Calculated properties

r²SCAN predicts that Mn3Ge (I4mm, #107) has a crystallographic density D_x of 7.16 g/cm³.